{"compound": "ZnBe2Te3", "space_group": "Cc", "system": "temp. 600 K", "method": "r2SCAN", "κ_lat (a axis) [W m-1 K-1]": 8.1, "lattice thermal conductivity κ_l in the b direction [W m-1 K-1]": 7.2, "phonon thermal conductivity parallel to c [W m-1 K-1]": 8.0}